Formula  Space group  Theory  E_f [eV/atom]
monoclinic ZrWGe2Si2  C2/m  r²SCAN  -0.16